DFT results

Task: estimate the r2SCAN+rVV10 result for cubic Fr2KScI6 (Fm-3m).
Answer: formation energy -1.6 eV/atom

Q: What does r2SCAN give for hexagonal LaWGe3 (P63/mmc)?
A: The electrons per atom (filled shells, Ge 4s) is 1.3, the band centre from the Fermi level (filled shells, Ge 4s) is -9.35 eV, the electrons per atom (filled shells, Ge 4p) is 2.7 and the band centre from the Fermi level (filled shells, Ge 4p) is -3.67 eV.

Task: estimate the r2SCAN+rVV10 result for rhombohedral Y3Ag3SnSe8 (R-3m).
Answer: formation energy -1.2 eV/atom

Task: estimate the r2SCAN result for rhombohedral CaSc3Pd8 (R3m).
Answer: plasma frequency 3.30 eV, rms Fermi velocity 3.83 ×10⁵ m/s, resistivity times mean free path 19.0 ×10⁻¹⁶ Ω m², lowest plasma frequency 3.27 eV, highest plasma frequency 3.37 eV and resistivity times mean free path along best axis 18.5 ×10⁻¹⁶ Ω m²

Q: What does r2SCAN+rVV10 give for the 99Ru Mössbauer spectrum of Ca3Ru (Cmcm)?
A: The isomer shift against Ru metal (Ru) is -0.12 mm/s, the quadrupole coupling (Ru) is -0.14 mm/s, the field gradient Vzz (Ru) is -1.79 ×10²¹ V/m² and the field gradient's asymmetry (Ru) is 0.20.

Task: estimate the r2SCAN result for tetragonal CeMn4Al8 (I4/mmm).
Answer: electrons per atom (filled shells, Ce 5d) 2.8, band centre from the Fermi level (filled shells, Ce 5d) -2.59 eV, electrons per atom (filled shells, Ce 4f) 1.1, band centre from the Fermi level (filled shells, Ce 4f) -0.45 eV, electrons per atom (filled shells, Mn 3d) 5.8 and band centre from the Fermi level (filled shells, Mn 3d) -2.50 eV

Task: estimate the r2SCAN+rVV10 result for BaAg2(CO3)2 (P-3).
Answer: field gradient Vzz (Ag) 17.2 ×10²¹ V/m², field gradient's asymmetry (Ag) 0.00, field gradient Vzz (Ba) -5.30 ×10²¹ V/m², field gradient's asymmetry (Ba) 0.00, quadrupole coupling size (Ba) 30.3 MHz and highest NQR line (Ba) 15.1 MHz

Task: estimate the r2SCAN result for La3Zn8In3 (Immm).
Answer: electrons per atom (filled shells, In 5s) 1.3, band centre from the Fermi level (filled shells, In 5s) -5.53 eV, electrons per atom (filled shells, In 5p) 2.5 and band centre from the Fermi level (filled shells, In 5p) -2.64 eV

Task: estimate the r2SCAN+U result for monoclinic Sr6Co2RuO12 (C2/m) (remark: metallic, and in good metals electrons carry most of the heat).
Answer: Debye temperature 469 K and minimum lattice thermal conductivity 1.3 W/(m K)

Task: estimate the r2SCAN+rVV10 result for monoclinic CuGeSe3 (C2/m).
Answer: field gradient Vzz (Cu) -2.76 ×10²¹ V/m², field gradient's asymmetry (Cu) 0.11, quadrupole coupling size (Cu) 14.7 MHz, highest NQR line (Cu) 7.36 MHz, field gradient Vzz (Ge) -1.62 ×10²¹ V/m² and field gradient's asymmetry (Ge) 0.16

Q: What does r2SCAN give for rhombohedral In2Ga3N3As2 (R3m)?
A: The formation energy is -0.1 eV/atom.

Task: estimate the r2SCAN result for hexagonal SrIn2P2 (P63/mmc).
Answer: bulk modulus 57 GPa

Task: estimate the r2SCAN shifted to the HSE06 gap result for rhombohedral K7SrLu2B15O30 (R32).
Answer: onset of direct absorption at 1 per μm 6.97 eV, calculated onset above band gap 0.77 eV, onset of direct absorption at 10 per μm 8.02 eV, direct absorption at 589 nm 0.00 per μm and efficiency of an ideal solar cell 0.5 μm thick by direct absorption 0.0 %

Q: What does HSE06 give for Y2Si3Al3 (Pmmm)?
A: The lowest optical phonon at the zone centre (negative if imaginary) is -90.07 cm⁻¹.

Task: estimate the LAK result for tetragonal Ti2AuAl (I4/mmm).
Answer: density of states within about 0.2 eV of the Fermi level 1.213 states/eV per atom and mean Fermi velocity 3.049 10⁵ m/s

Q: What does HSE06 + spin-orbit coupling give for conduction electrons in triclinic ordered Hf0.875Zr0.125O2 (P1)?
A: The highest power factor over relaxation time (300 K) is 9.9 ×10¹⁰ W/(m K² s), the highest power factor over relaxation time (600 K) is 15 ×10¹⁰ W/(m K² s) and the highest power factor over relaxation time (900 K) is 17 ×10¹⁰ W/(m K² s).